Computed values

| Crystal | Symmetry | Method | Result | experiment |
|---|---|---|---|---|
| zinc sulphide (ZnS) | No. 156 | DFT-r2SCAN | shear modulus 35.7 GPa; Young's modulus 92.9 GPa; Poisson ratio 0.30; density 4.13 g/cm³; hydrostatic bulk modulus 78.5 GPa; universal anisotropy index 0.57 | ZnS (F-43m): Young's modulus = 74.5 GPa (Cleartran grade), Poisson's ratio = 0.28 (Cleartran); ZnS (phase not stated): density = 4.09 g/cm³ (Irtran 2); ZnS (β, F-43m): shear modulus = 31.2 GPa, bulk modulus = 76.6 GPa |
| B2FeIr5Lu2 | No. 127 | DFT-r2SCAN | shear modulus 110 GPa; Young's modulus 285 GPa | - |
| Fe4PdPt | F-43m | DFT-r2SCAN | shear modulus 89.7 GPa; Young's modulus 232 GPa; Poisson ratio 0.30; density 11.2 g/cm³; hydrostatic bulk modulus 190 GPa; universal anisotropy index 0.55 | - |
| B4Hf3Ta | No. 6 | DFT-r2SCAN | shear modulus 187 GPa; Young's modulus 439 GPa; Poisson ratio 0.17; density 12.7 g/cm³; hydrostatic bulk modulus 222 GPa; universal anisotropy index 0.13 | - |
| C3H16N6O2S3 | No. 15 | r²SCAN+rVV10 | shear modulus 7.6 GPa; Young's modulus 20.1 GPa; Poisson ratio 0.31; density 1.55 g/cm³; hydrostatic bulk modulus 17.2 GPa; universal anisotropy index 2.1 | - |
| CuIn2AsTe2 | I-4m2 | r²SCAN+rVV10 | shear modulus 23.7 GPa; Young's modulus 62.0 GPa; Poisson ratio 0.31; density 5.89 g/cm³; hydrostatic bulk modulus 54.7 GPa; universal anisotropy index 0.76 | - |
| CoGa2La2 | No. 2 | DFT-r2SCAN | shear modulus 25.1 GPa; Young's modulus 65.0 GPa; Poisson ratio 0.30; density 6.68 g/cm³; hydrostatic bulk modulus 51.3 GPa; universal anisotropy index 0.82 | - |
| Li3Ni2O6Ru | No. 5 | r²SCAN+U | shear modulus 83 GPa; Young's modulus 208 GPa | - |
| GaRuY | No. 62 | DFT-r2SCAN | shear modulus 37.1 GPa; Young's modulus 101 GPa; Poisson ratio 0.35; density 7.58 g/cm³; hydrostatic bulk modulus 114 GPa; universal anisotropy index 0.13 | - |
| AgLaTe2 | No. 156 | DFT-r2SCAN | shear modulus 13 GPa; Young's modulus 36 GPa | - |
| La8Mg | No. 139 | DFT-PBEsol | shear modulus 15 GPa; Young's modulus 39 GPa | - |
| C3Cr2Ta2 | No. 12 | DFT-r2SCAN | shear modulus 156 GPa; Young's modulus 380 GPa; Poisson ratio 0.21; density 10.8 g/cm³; hydrostatic bulk modulus 218 GPa; universal anisotropy index 0.38 | - |